Calculations on Au2Sr5 in C2/c, monoclinic with DFT (r2SCAN) yield a bare plasma frequency ωpl of 2.27 eV, an rms band velocity at the Fermi level of 3.09 ×10⁵ m/s, an interconnect figure of merit ρλ of 31.1 ×10⁻¹⁶ Ω m², a min. plasma freq. of 2.05 eV, a ħω_p (max) of 2.41 eV and a resistivity × MFP along the best axis of 27.9 ×10⁻¹⁶ Ω m².
With DFT (r2SCAN), we obtain for AlSc6Sb2 in P-62m, hexagonal a bandwidth of hyperbolic dispersion of 0.00 eV and a mean imaginary dielectric constant ε₂ due to interband transitions at wavelengths of 800 to 2500 nm of 21.
Calculations on InZn3Pd2 in P6/mmm, hexagonal with DFT (r2SCAN) yield a bandwidth of hyperbolic dispersion of 0.00 eV and a mean imaginary dielectric constant ε₂ due to interband transitions at wavelengths of 800 to 2500 nm of 21.
With hybrid DFT (HSE06), we obtain for Ba3Te2Se in Immm a computed Eg^dir of 2.64 eV, a computed SOC-corrected band gap of 2.10 eV and a computed SOC-corrected minimum direct gap of 2.50 eV.
Calculations on LiPr2(CN2)2F3 in C2/c with DFT (r2SCAN) yield an averaged Li self-IFC of 36 N/m, an averaged Pr self-IFC of 212 N/m, an averaged C self-IFC of 882 N/m, an averaged N self-IFC of 499 N/m and an averaged F self-IFC of 95 N/m.
With DFT (r2SCAN), we obtain for Li3Al2 in R-3m a room-temperature resistivity of 11.0 uOhm cm.
With r²SCAN+rVV10, we obtain for the 121Sb Mössbauer spectrum of AlNaCs2Sb2 in Ibam, orthorhombic a Sb IS vs. InSb of 0.94 mm/s, a Sb Mössbauer quadrupole coupling constant e²qQ of 6.18 mm/s, an EFG Vzz (Sb) of -14.1 ×10²¹ V/m² and an antimony electric field gradient (EFG) asymmetry parameter of 0.32.
With DFT (r2SCAN), we obtain for AlBaGe in P6_3/mmc, hexagonal an imaginary part of the interband dielectric function at 3 eV of 13 and an imaginary part of the interband dielectric function at 5 eV of 7.3.
Calculations on NiRuV in P-6m2, hexagonal with HISS yield an atomic volume of 12.1 Å³ per atom.
Calculations on SrGeSe2 in Pmc2_1, orthorhombic with r²SCAN+rVV10 yield a shear elastic modulus of 27 GPa and a modulus of elasticity of 68 GPa.
Calculations on Sn2Al2Sr2Ba in Immm, orthorhombic with DFT (r2SCAN) yield an atomic volume of 33.2 Å³ per atom.
With DFT (r2SCAN), we obtain for NiFe in Fd-3m, cubic a ⟨q_Bader⟩(Fe) of 0.27 e and a ⟨q_Bader⟩(Ni) of -0.27 e.
Calculations on Cu2HfTe2S in C2/m with DFT (r2SCAN) yield a Fröhlich coupling constant α for electrons of 0.501, a stabilisation energy of the electron polaron of 11 meV, an effective mass of the electron polaron of 1.1 m_0, a Fröhlich coupling constant α for holes of 0.309, an E_bind of the hole polaron of 6.6 meV and a hole polaron effective mass of 0.36 m_0.
Calculations on BiInCa2Sb in P2_1/m, monoclinic with hybrid DFT (HSE06) yield a computed SOC-corrected band gap of 0.00 eV.
Calculations on thallium(III) oxide in Ia-3, cubic with DFT (r2SCAN) yield an imaginary part of the interband dielectric function at 0.5 eV of 1.6, an imaginary part of the interband dielectric function at 0.75 eV of 1.2, an imaginary part of the interband dielectric function at 1 eV of 1.2, an imaginary part of the interband dielectric function at 1.25 eV of 2.7, an imaginary part of the interband dielectric function at 1.5 eV of 2.9 and an imaginary part of the interband dielectric function at 2 eV of 3.0.
With r²SCAN+rVV10 with HSE06 band edges, we obtain for Os(0001) on CaMoO4(001) (scheelite structure) an Ec − EF at the interface of 0.974 eV.